Task: estimate the DFT-PBE result for AlMnRu (Cmmm, orthorhombic).
Answer: ΔHf -0.4 eV atom⁻¹

Q: What does DFT-r2SCAN give for coesite (SiO2) (C2/c)?
A: The ΔHf is -3.0 eV atom⁻¹.
In the lab, SiO2 (C2/c) shows a formation enthalpy of -906.6 kJ/mol (coesite, 298 K).

Task: estimate the DFT-r2SCAN result for ErGa2 (Imma, orthorhombic).
Answer: ΔHf -0.7 eV atom⁻¹

Q: What does DFT-r2SCAN give for LaNaNiO6Rh (Cm, monoclinic)?
A: The ΔHf is -1.7 eV atom⁻¹.